Calculated properties

CsCl-type CaTl (Pm-3m); r2SCAN meta-GGA; density of states within about 0.2 eV of the Fermi level: 0.436 states/eV per atom; mean Fermi velocity: 10.26 10⁵ m/s
Ni3Si (Pm-3m), +0.8% uniaxial strain along [111]; DFT (PBE) (remark: doubtful); density of states within about 0.2 eV of the Fermi level: 0.480 states/eV per atom